Calculated properties

Compound & Symmetry & System & Method & Result \\
\hline
NbMoSeTe$_{3}$ & P3m1 & -3% biaxial strain parallel to (0001) & rVV10 & lowest optical phonon at the zone centre (negative if imaginary) 21.80 cm⁻¹ \\
SrMnRhP$_{2}$ & I$\bar{4}$m2 & - & r²SCAN & plasma frequency 2.33 eV; rms Fermi velocity 3.16 ×10⁵ m/s; resistivity times mean free path 29.5 ×10⁻¹⁶ Ω m²; lowest plasma frequency 1.66 eV; highest plasma frequency 2.60 eV; resistivity times mean free path along best axis 23.8 ×10⁻¹⁶ Ω m² \\
ZrRu$_{2}$ & P6$_{3}$/mmc & - & r²SCAN & net magnetic moment 0.00 μB per atom \\
PdGeTe$_{4}$ & P2/m & - & r2SCAN+rVV10 & shear modulus 28 GPa; Young's modulus 73 GPa \\
Ba$_{8}$Pd$_{3}$Au & R$\bar{3}$m & - & r2SCAN+rVV10 & layer thickness between outermost nuclei 3.37 Å; layer strain when freed 0.2 %; layer spacing in the crystal 7.26 Å; shortest contact between layers 4.62 Å \\
MgBeZn$_{2}$Se$_{4}$ & R3m & - & HSE06 & lowest optical phonon at the zone centre (negative if imaginary) 43.87 cm⁻¹ \\
YbAgSb & Pnma & - & r²SCAN & mean Bader charge (Yb) 1.37 e; mean Bader charge (Ag) -0.29 e; mean Bader charge (Sb) -1.09 e \\
CsLi$_{2}$Sb & Fm$\bar{3}$m & - & r2SCAN+rVV10 & net magnetic moment 0.00 μB per atom \\
C$_{14}$H$_{17}$ClN$_{2}$OS$_{2}$ & P$\bar{1}$ & - & r2SCAN+rVV10 & energy above hull 186 meV/atom; cohesive energy 4.66 eV/atom; density 1.51 g/cm³ \\
ordered Cd$_{0.5}$Zn$_{0.5}$Sb$_{2}$ & P4$_{1}$ & temperature: 600, bands: hse06, carriers: electrons, doping: 19 & strained cells' levels (r2SCAN, without spin-orbit coupling) & electrons' deformation potential 1.5 eV \\
MgZr$_{2}$ & I4/mmm & - & r²SCAN & permittivity at 633 nm (ε1) -2.5; permittivity at 633 nm (ε2) 23 \\
C13H9FN2O4 & P21 & - & r2SCAN+rVV10 shifted to the HSE06 gap & onset of direct absorption at 1 per μm 4.68 eV; calculated onset above band gap 0.54 eV; onset of direct absorption at 10 per μm 4.93 eV; direct absorption at 589 nm 0.00 per μm; efficiency of an ideal solar cell 0.5 μm thick by direct absorption 0.0 % \\
Ag12Au3Ga & P4/mmm & - & r²SCAN & resistivity times mean free path along worst axis 11.6 ×10⁻¹⁶ Ω m² \\
FeGaF6 & R-3 & (10-14) surface, ending in 2 F over FeGaF2, from the bulk band edges & HSE06 & surface electron affinity 7.18 eV \\
Cu2ZnSiTe2Se2 & Fmm2 & at 600 K & r²SCAN & lattice thermal conductivity (a) 2.4 W/(m K); lattice thermal conductivity (b) 2.7 W/(m K); lattice thermal conductivity (c) 2.3 W/(m K) \\
Hg$_{2}$ZnS$_{3}$ & Cmc2$_{1}$ & - & HSE06 with spin–orbit coupling & undoped conductivity over relaxation time (a, 900 K) 0.0025 ×10¹⁸ per Ω m s; undoped conductivity over relaxation time (b, 900 K) 0.0025 ×10¹⁸ per Ω m s; undoped conductivity over relaxation time (c, 900 K) 0.0025 ×10¹⁸ per Ω m s \\